indium gallium zinc oxide in R3m by DFT (PBEsol) -> unit cell volume (hexagonal axes, 21 atoms) 245.9 Å³, volume per atom 11.71 Å³
Al$_2$CoRh$_3$Ni$_2$ in Fmmm by N12 -> unit cell volume 392.1 Å³, number of formula units Z 4
SmCoGe in Pnma by r2SCAN meta-GGA -> unit cell volume (12 atoms) 222.2 Å³
PbHgS$_2$ in R-3m by PET-MAD-S 1.6 (machine-learned potential) -> unit cell volume (hexagonal axes, 12 atoms) 285.8 Å³
SrInGaO$_4$ in Imma by r2SCAN+D3(BJ)-ATM -> unit cell volume (Z = 4) 383.0 Å³
SrScAgSe$_3$ in Cmcm by r2SCAN meta-GGA -> unit cell volume 579.4 Å³, number of atoms in the cell 24
Cd3ZnSe2Te2 in P3m1 by Stillinger-Weber (force field) -> unit cell volume (8 atoms) 234.8 Å³
ordered CuIn$_{0.5}$Ga$_{0.5}$O$_2$ in P-3m1 by DFT (PBEsol) -> unit cell volume (8 atoms) 97.69 Å³
BaCu$_2$O$_2$ in I4$_1$/amd by HSE06 hybrid DFT -> unit cell volume (Z = 4) 332.6 Å³, volume per atom 16.63 Å³
AgCuGa$_2$TeSe$_3$ in P1 by DFT (PBEsol) -> unit cell volume (8 atoms) 193.0 Å³
SrAg$_2$GaS$_4$ in I-42m by r2SCAN meta-GGA -> unit cell volume 348.2 Å³, number of formula units Z 2, volume per atom 21.76 Å³
Ca$_3$BN$_3$ in P4/mmm by DFT (PBEsol) -> unit cell volume 99.90 Å³, number of atoms in the cell 7
Rh2O3(II)-type gallia by HSE06 hybrid DFT -> unit cell volume (20 atoms) 187.3 Å³
CaLa$_2$Ni$_6$Pt$_3$ in R-3m by r2SCAN meta-GGA -> unit cell volume (hexagonal axes, Z = 3) 584.3 Å³
Na2CuZnAl3Si2 in Imm2 by r2SCAN meta-GGA -> unit cell volume 335.9 Å³, number of formula units Z 2
VWO$_4$ in P-1 by r2SCAN+U -> unit cell volume (12 atoms) 130.3 Å³, volume per atom 10.86 Å³